When NpCo2Ge2 (I4/mmm) is calculated with DFT-r2SCAN, the Fermi-level DOS projected onto Np 6d orbitals (per eV per Np atom) is 0.38, the Fermi-level DOS projected onto Np 5f orbitals (per eV per Np atom) is 0.42, the Fermi-level DOS projected onto Co 3d orbitals (per eV per Co atom) is 0.60, the Fermi-level DOS projected onto Ge 4s orbitals (per eV per Ge atom) is 0.024 and the Fermi-level DOS projected onto Ge 4p orbitals (per eV per Ge atom) is 0.17.
We ran DFT-r2SCAN on PrTi2Al20 (Fd-3m) and found that its Fermi-level DOS projected onto Pr 5d orbitals (per eV per Pr atom) is 0.39, its Fermi-level DOS projected onto Ti 3d orbitals (per eV per Ti atom) is 0.55 and its Fermi-level DOS projected onto Al 3p orbitals (per eV per Al atom) is 0.19.
When Ag4Au3In (C2/m) is calculated with DFT-r2SCAN, the Fermi-level DOS projected onto Ag 4d orbitals (per eV per Ag atom) is 0.038, the Fermi-level DOS projected onto Au 5d orbitals (per eV per Au atom) is 0.087, the Fermi-level DOS projected onto In 5s orbitals (per eV per In atom) is 0.16 and the Fermi-level DOS projected onto In 5p orbitals (per eV per In atom) is 0.34.
When V4Cr2Al3C3 (C2/c) is calculated with DFT-r2SCAN, the Fermi-level DOS projected onto V 3d orbitals (per eV per V atom) is 0.78, the Fermi-level DOS projected onto Cr 3d orbitals (per eV per Cr atom) is 0.82, the Fermi-level DOS projected onto Al 3p orbitals (per eV per Al atom) is 0.093 and the Fermi-level DOS projected onto C 2p orbitals (per eV per C atom) is 0.049.